Calculations on Cs<sub>3</sub>NiO<sub>6</sub> (#15) with r2SCAN+U yield a unit cell volume (Z = 4) of 921.6 Å³.